DFT-r2SCAN predicts that CsCd(NO2)3 (space group R3) has an average volume of cesium atoms by Bader partitioning of 32.7 Å^3, an average volume of cadmium atoms by Bader partitioning of 15.1 Å^3, an average volume of nitrogen atoms by Bader partitioning of 9.3 Å^3 and an average volume of oxygen atoms by Bader partitioning of 14.4 Å^3.
DFT-r2SCAN gives Ni15Zn4Ga (space group P4/mmm) a calculated electronic band gap of 0.00 eV.
r2SCAN+rVV10 predicts that Sr2YTe3 (space group C2/m) has a plasma frequency of 3.14 eV, an rms Fermi velocity ⟨v_F²⟩^(1/2) of 5.86 ×10⁵ m/s, an interconnect figure of merit ρλ of 29.9 ×10⁻¹⁶ Ω m², a lowest plasma frequency ω_p of 2.94 eV, a maximum plasma frequency of 3.26 eV and a product of resistivity and electron mean free path along the most favourable axis of 27.8 ×10⁻¹⁶ Ω m².
DFT-HSE06 predicts that a (101)-oriented K2NiF4-type Ca2SiO4 surface (half a layer of Ca termination above O, from the bulk band edges) has a VBM depth below vacuum of 4.10 eV.
SG4 predicts that Cs2Na2OAt2 (space group I4/mmm) has a frequency of the lowest Γ-point optical mode (negative values denote imaginary frequencies) of -34.51 cm⁻¹.
r2SCAN+rVV10 gives AgAsP2Se6 (space group R-3) an average volume of silver atoms by Bader partitioning of 19.4 Å^3, an average volume of arsenic atoms by Bader partitioning of 17.7 Å^3, an average volume of phosphorus atoms by Bader partitioning of 15.0 Å^3 and an average volume of selenium atoms by Bader partitioning of 29.4 Å^3.
DFT-r2SCAN gives NiRuRh (space group Imm2) an ε_1 at 633 nm of -33 and a dielectric loss factor ε″ at 633 nm wavelength of 40.
r2SCAN+rVV10 gives SrY2S4 (space group Fd-3m) an electron density-of-states effective mass of 0.90 m0, a N_c at 300 K of 2.1e+19 per cm³, an E_CB2 − E_CB1 of 0.00 eV, a m_h of 1.6 m0, an effective hole mass for density of states calculations of 7.3 m0 and a valence band effective density of states N_v at 300 K of 5e+20 per cm³.
DFT-r2SCAN predicts that Zr2GeSiSe2 (space group P-4m2) has an elastic stiffness C11 of 227 GPa, an elastic stiffness C12 of 60.4 GPa, an elastic stiffness C13 of 77.8 GPa, an elastic stiffness C33 of 115 GPa, an elastic stiffness C44 of 82.3 GPa and an elastic stiffness C66 of 109 GPa.
r2SCAN+rVV10 gives Y4AuPTe2 (space group P2/m) a wavelength at the reflectance minimum of 620 nm and a dip reflectivity R_dip of 22 %.
DFT-r2SCAN predicts that Y6Ir5Al7 (space group P63/mcm) has an yttrium electric field gradient (V_zz) of 4.00 ×10²¹ V/m² and an asymmetry parameter η of the Y EFG tensor of 0.49.
r2SCAN+rVV10 gives LaBi5 (space group Cmmm) an intensity reflection coefficient at 450 nm of 69 %, an intensity reflection coefficient at 550 nm of 70 %, an intensity reflection coefficient at 633 nm of 71 % and an intensity reflection coefficient at 650 nm of 71 %.
DFT-r2SCAN gives ScZr4TiSi4 (space group P4/m) a Fermi-level DOS projected onto Sc 3d orbitals (per eV per Sc atom) of 0.85, a Fermi-level DOS projected onto Zr 4d orbitals (per eV per Zr atom) of 0.73, a Fermi-level DOS projected onto Ti 3d orbitals (per eV per Ti atom) of 0.97 and a Fermi-level DOS projected onto Si 3p orbitals (per eV per Si atom) of 0.080.
r2SCAN+D3(BJ) gives a two-dimensional (2D) nanosheet of LaAuSTe (space group R-3m) (2-layer stack) a cleavage energy of 0.39 J/m2.
r2SCAN with spin–orbit coupling predicts that electron carriers in antiperovskite Ni3InN (remark: The undoped crystal's own electrons and holes change the coefficient by 10 μV/K or more up to 10²¹ per cm³ at 300 K, up to 10²¹ at 600 K and up to 10²¹ at 900 K, and the second set's often at heavier doping and lower temperature too. Those values, of which some even have their sign reversed, hang on the overlap, and on giving electrons and holes the same relaxation time. r2SCAN can close a real gap. HSE06 gives these bands no gap) has a thermopower at 900 K for a doping level of 1e+18 cm⁻³ of 12 uV/K, a thermopower at 900 K for a doping level of 1e+19 cm⁻³ of 12 uV/K, a thermopower at 900 K for a doping level of 1e+20 cm⁻³ of 11 uV/K and a thermopower at 900 K for a doping level of 1e+21 cm⁻³ of 7 uV/K.
HSE06+D3 predicts that In3Ga5Se5S3 (space group P3m1) (under 0.5 GPa pressure) has a cell parameter a of 3.785 Å, a length of lattice vector c of 32.41 Å, a ρ_calc of 4.891 g cm⁻³, an average nearest-neighbor distance of 2.474 Å, a d_min(S–first shell) of 2.388 Å and a maximum distance from S to its first-shell neighbors of 2.493 Å.
DFT-HSE06 predicts that the Li-S pair (Li_Zn–S_O) in ZnO (remark: Li_Zn–S_O(+5) can rearrange into a lower defect; Li_Zn–S_O(+5) may not be converged) has a metastable transition level (5+/4+) above E_v of 0.33 eV and a metastable transition level (5+/4+) below E_c of 2.20 eV.
r2SCAN with spin–orbit coupling predicts that electron carriers in half-Heusler LiAlGe (remark: The undoped crystal's own electrons and holes change the coefficient by 10 μV/K or more up to 10¹⁸ per cm³ at 300 K, up to 10¹⁹ at 600 K and up to 10²⁰ at 900 K, and the second set's often at heavier doping and lower temperature too. Those values, of which some even have their sign reversed, hang on the gap, and on giving electrons and holes the same relaxation time. r2SCAN usually makes a gap too narrow. HSE06 gives these bands a gap of 0.35 eV) has a thermopower at 300 K for a doping level of 1e+18 cm⁻³ of -412 uV/K, a thermopower at 300 K for a doping level of 1e+19 cm⁻³ of -238 uV/K, a thermopower at 300 K for a doping level of 1e+20 cm⁻³ of -83 uV/K and a thermopower at 300 K for a doping level of 1e+21 cm⁻³ of -22 uV/K.
DFT-PBEsol predicts that Cs2MgBrCl3 (space group Immm) has a mean high-frequency relative permittivity of 2.847 and a polarization-averaged long-wavelength refractive index of 1.687.
DFT-HSE06 predicts that the H interstitial in non-crystalline Nb2O5 (arithmetic mean over sites) (remark: this method missed its lab check; a learned potential made the glass; only 3 of 6 sites gave a value) has a vertical (Franck–Condon) 0 → +1 transition level above the VBM of 2.91 eV and an unrelaxed charge transition level, energy below E_CBM, 0 → +1 in the 0 geometry of 1.43 eV.
r2SCAN with spin–orbit coupling gives valence-band holes in BaGa2O4 (space group P6_322) (remark: The holes are so heavy that they may hop rather than move in bands, which the calculation assumes) a thermopower at 300 K for a doping level of 1e+18 cm⁻³ of 825 uV/K, a thermopower at 300 K for a doping level of 1e+19 cm⁻³ of 627 uV/K, a thermopower at 300 K for a doping level of 1e+20 cm⁻³ of 429 uV/K and a thermopower at 300 K for a doping level of 1e+21 cm⁻³ of 233 uV/K.
r2SCAN+rVV10 shifted to the HSE06 gap gives SnSiO3 (space group R-3) a refractive index at 589 nm (E ⊥ c) of 2.17 and a refractive index along the c axis at 589 nm of 2.07.
r2SCAN with spin–orbit coupling gives valence-band holes in Sn(PO4)F (space group Pnma) a thermopower at 300 K for a doping level of 1e+18 cm⁻³ of 760 uV/K, a thermopower at 300 K for a doping level of 1e+19 cm⁻³ of 562 uV/K, a thermopower at 300 K for a doping level of 1e+20 cm⁻³ of 363 uV/K and a thermopower at 300 K for a doping level of 1e+21 cm⁻³ of 164 uV/K.
r2SCAN+rVV10 shifted to the HSE06 gap gives Na2TlGdI6 (space group C2) a n (E ∥ a, λ = 589 nm) of 1.94, a n_b(589 nm) of 1.96 and a refractive index along c* at a wavelength of 589 nm of 1.97.